Calculated properties

r2SCAN+rVV10 and r2SCAN gives ZnGa₂Te₃S [P1] (remark: signs depend on the cell's orientation) a piezoelectric modulus d31 of 0.3 pC/N, a piezoelectric modulus d32 of 1.1 pC/N, a piezoelectric modulus d33 of -1.7 pC/N, a piezoelectric modulus d34 of 1.0 pC/N, a piezoelectric modulus d35 of 0.1 pC/N and a piezoelectric modulus d36 of -1.9 pC/N.

LDA predicts that Rb₂HfCl₄Br₂ [C2/m] (remark: doubtful) has a mh* (harmonic average over directions) of 1.046 mₑ.